DFT results

At the a learned potential, harmonic, on a structure that the potential relaxed and DFT didn't level, Y2W2C3 (C2/m) (element: C) shows a first phononic band gap edge ratio from a machine-learned interatomic potential (upper/lower, 1 when there is no gap) of 1.97, a ZPE (MLIP) of 63.6 meV atom⁻¹, a vibrational entropy at 298 K from a machine-learning potential of 147.7 J/(mol K), a C-projected average phonon frequency ⟨ω⟩ (ML potential) of 566 cm⁻¹ and a MLIP-predicted per-axis RMS thermal displacement of C atoms at 298 K of 0.063 angstrom.

At the PBEsol+DMFT level, YCo₂Ge₂ (I4/mmm) shows a Sommerfeld coefficient γ of 9.695 mJ/(mol K²).

At the r2SCAN+U level, K2MgV3F12 (C2/m) shows a formation energy relative to the convex hull of 26 meV atom⁻¹, a Fermi-level density of states of 0.26 per eV per atom, a γ_bare of 11.2 mJ/(mol K²) and a density ρ of 2.86 g/cm3.

According to r2SCAN, quasi-harmonic to first order, at constant pressure, with the electrons' part, if any, Y₃InN₂ (P6₃/mmc) has a r2SCAN-calculated heat capacity Cp at 300 K of 135.0 J/(mol K).

At the r²SCAN level, Ba₃Mg (Cmcm) shows a formation energy relative to the convex hull of 56 meV atom⁻¹, a cohesive energy of the solid of 1.94 eV atom⁻¹, a Fermi-level density of states of 0.84 per eV per atom, a γ_bare of 7.92 mJ/(mol K²) and a density ρ of 3.44 g/cm3.

At the PBEsol+DMFT level, ZrNi₂Si₂ (I4/mmm) shows a Sommerfeld coefficient γ of 6.370 mJ/(mol K²).

According to r²SCAN, La₄AgZn (P4/mmm) has a formation energy relative to the convex hull of 2 meV atom⁻¹, a cohesive energy of the solid of 3.55 eV atom⁻¹, a Fermi-level density of states of 0.86 per eV per atom, a γ_bare of 12.12 mJ/(mol K²) and a density ρ of 6.52 g/cm3.

At the r²SCAN level, Y₂AgGa (Fm3̄m) shows a formation energy relative to the convex hull of 22 meV atom⁻¹, a cohesive energy of the solid of 4.01 eV atom⁻¹, a Fermi-level density of states of 0.57 per eV per atom, a γ_bare of 5.36 mJ/(mol K²) and a density ρ of 6.29 g/cm3.